Computed values

orthorhombic NbMoIrPt (space group Pmmm) | r2SCAN meta-GGA | nearest-neighbour bond length d(Ir–Pt): 2.78 Å | nearest-neighbour bond length d(Nb–Mo): 2.78 Å
orthorhombic Ba₄AgTe₃ (space group Pmmm) | r2SCAN+rVV10 | color coordinate L*: 56 | a* value: -6 | b* (CIELAB color): -11 | C* value in CIELAB color space: 12
orthorhombic Mn₂CoGe (space group Imm2), vacancy-mediated Mn self-diffusion, path: the easiest that leads in all three directions | r2SCAN on a learned potential's paths | activation energy for migration in all three dimensions: 0.90 eV
tetragonal SrMg₃SiN₄ (space group I4₁/a), Li_Sr | r2SCAN with HSE06 band edges (remark: further charges may be stable) | charge-state transition level (0/−1) referenced to the VBM: 0.61 eV | charge-state transition level (0/−1) under the CBM: 3.15 eV
tetragonal NbAs (niobium monoarsenide) (space group I4₁md), -1.2% biaxial strain in the (100) plane | DFT (PBEsol) | frequency of the lowest Γ-point optical mode (negative values denote imaginary frequencies): 150.8 cm⁻¹
chalcopyrite cadmium silicon diarsenide | Boltzmann equation in r2SCAN | fractional contribution of intermode tunnelling to κph at T = 300 K from the phonon Boltzmann equation in r2SCAN: 1.52 % | r2SCAN Boltzmann-transport lattice thermal conductivity anisotropy (highest/lowest direction) at 300 K: 1.11 | lattice thermal conductivity along the least conductive direction at 300 K (r2SCAN): 7.10 W/mK | mean fractional phonon linewidth at T = 300 K from r²SCAN Boltzmann transport calculations: 0.99 % | direction-averaged lattice contribution to the thermal conductivity at 300 K from Boltzmann transport theory at the r2SCAN level: 7.66 W/mK
GdYbSe3 (space group Cmcm) | r2SCAN+rVV10 | Gd 5d PDOS per atom integrated over occupied states: 1.8 | Gd 4f PDOS per atom integrated over occupied states: 7.1 | occupied Gd 4f band center relative to the Fermi level: -4.79 eV | Yb 5d PDOS per atom integrated over occupied states: 1.9 | Yb 4f PDOS per atom integrated over occupied states: 13.4 | occupied Yb 4f band center relative to the Fermi level: -1.38 eV
tetragonal Ti₆CuGa (space group P4/mmm) | r2SCAN meta-GGA | theoretical VBM–CBM gap: 0.00 eV
tetragonal Cu₄NiAgAl₆ (space group I4/mmm) | DFT-LDA | electronic density of states near the Fermi level (within about 0.4 eV): 0.232 states/eV per atom
paracostibite cobalt sulfoantimonide | r2SCAN meta-GGA | conduction-band Fröhlich electron–phonon coupling constant: 0.333 | electron polaron stabilization energy: 10 meV | e⁻ polaron eff. mass: 2.6 mₑ | average ħω_LO: 30 meV
orthorhombic CaNi₂Al (space group Pmmn) | r2SCAN meta-GGA | real relative permittivity (n² − k²) at 633 nm: -5.1 | imaginary part of the dielectric function at 633 nm: 14
BiS2 (space group C2/m) | r2SCAN+rVV10 | elastic tensor component C46: -7.4 GPa
Sr2Pd2In3 (space group C2/m) | r2SCAN meta-GGA | nearest-neighbour bond length d(Pd–In): 2.75 Å | nearest-neighbour bond length d(Sr–Pd): 3.10 Å
rhombohedral Zn₂Sc₂O₅ (space group R3m), at 300 K | r2SCAN meta-GGA | size of cubic forces relative to harmonic forces in per cent for classical thermal motion: 18 | four-phonon share of heat-carrying phonon scattering in per cent: 9 | coherence contribution to lattice thermal conductivity in percent: 3
trigonal Ba₃In₂TeO₉ (space group P3̄m1) | r2SCAN meta-GGA | electron density-of-states effective mass: 0.22 mₑ | effective density of states in the conduction band at 300 K: 2.5e+18 cm⁻³ | energy offset of the second conduction band from the first: 3.79 eV | hole effective mass: 3.1 mₑ | density of states effective mass of holes: 6.7 mₑ | VB effective density of states at 300 K: 4.3e+20 cm⁻³
liebenbergite (dinickel orthosilicate) | r2SCAN+U | b-axis hole mass mh,b: 2.9 mₑ | effective hole mass parallel to a: 28 mₑ
tetragonal Hf₃Ru₂Ni (space group P4/mmm) | r2SCAN meta-GGA | frequency of the lowest Γ-point optical mode (negative values denote imaginary frequencies): 72.73 cm⁻¹
amorphous ZrO2, interstitial O, mean over sites | HSE06 hybrid DFT (remark: this method missed its lab check; a learned potential made the glass) | E_vert(+1→0) referenced to the valence band maximum: 2.94 eV | vertical charge transition level below the CBM, charge +1 to 0: 2.27 eV | E_vert(-1→-2) referenced to the valence band maximum: 3.45 eV | vertical charge transition level below the CBM, charge -1 to -2: 1.76 eV | E_vert(-2→-1) referenced to the valence band maximum: 0.25 eV | vertical charge transition level below the CBM, charge -2 to -1: 5.00 eV
TiZn2Si (space group P4/mmm), +1% biaxial strain in the (001) plane | DFT (PBEsol) | frequency of the lowest Γ-point optical mode (negative values denote imaginary frequencies): 152.4 cm⁻¹
Cu5Si (space group R32), on the lattice of Cu5Ge | HSE06 hybrid DFT | frequency of the lowest Γ-point optical mode (negative values denote imaginary frequencies): 84.84 cm⁻¹
α-quartz SiO2 (space group P3221), interstitial H | PBE0 | charge-state transition level (+1/−1) referenced to the VBM: 5.52 eV
rhombohedral Sr₃Nb₂O₈ (space group R3̄m) | HSEsol | E_form: -3.02 eV per atom
CrVMo2O6 (space group R3) | r2SCAN+U | O 2p PDOS per atom integrated over occupied states: 5.0 | occupied O 2p band center relative to the valence band maximum: -4.40 eV
orthorhombic Lu₂Ni₃Si₅ (space group Ibam) | r2SCAN meta-GGA | Lu 5d PDOS per atom integrated over occupied states: 2.5 | occupied Lu 5d band center relative to the Fermi level: -3.65 eV | Lu 4f PDOS per atom integrated over occupied states: 14 | occupied Lu 4f band center relative to the Fermi level: -5.08 eV | Ni 3d PDOS per atom integrated over occupied states: 8.9 | occupied Ni 3d band center relative to the Fermi level: -3.02 eV
trigonal TaSi₂C₃ (space group P3m1) | AM05 | electronic density of states near the Fermi level (within about 0.2 eV): 0.395 states/eV per atom
orthorhombic AuClF₂ (space group Pnna) | r2SCAN+rVV10 shifted to the HSE06 gap | index of refraction along a at a wavelength of 589 nm: 2.00 | n (E ∥ b, λ = 589 nm): 1.98 | nc(589 nm): 2.32
K3Ce2PaS6 (space group C2/m) | r2SCAN+rVV10 | nearest-neighbour bond length d(Pa–S): 2.79 Å | nearest-neighbour bond length d(Ce–S): 2.89 Å | nearest-neighbour bond length d(K–S): 3.16 Å
RbNa2P (space group Fm-3m) | TASK | hole effective mass (harmonic mean over directions): 0.596 mₑ
rhombohedral SrZrAs₂ (space group R3m) | r2SCAN+rVV10 | absorptive part of the interband relative permittivity at 3 eV: 7.8 | absorptive part of the interband relative permittivity at 5 eV: 9.9
orthorhombic YGe₃(010) grown on rhombohedral ZnPtF₆(112̄0) | r2SCAN+rVV10 (remark: this method failed a lab check: work of separation) | interfacial work of separation: 5.67 J/m2
cubic RbVN₂ (space group Fd3̄m) | DFT (PBEsol) (remark: doubtful) | average ε∞: 18.79 | polarization-averaged long-wavelength refractive index: 4.335
monoclinic BeGaF₅ (space group C2/c) | r2SCAN + spin-orbit coupling | band gap Eg including spin-orbit coupling (r2SCAN): 7.40 eV